Ga2Se [P-3m1]; r²SCAN+rVV10; unit cell volume: 61.11 Å³; number of atoms in the cell: 3
Al6N3AsP2 [P31m]; PET-OMAD-S (machine-learned potential); cell volume (12 atoms): 183.5 Å³
W3Mo3Ga2 [P4mm]; r²SCAN; cell volume V: 123.9 Å³; number of formula units Z: 1
Mg<sub>5</sub>STe<sub>4</sub> [R3m]; GGA-PBE; cell volume (hexagonal axes, 30 atoms): 959.2 Å³; volume per atom: 31.97 Å³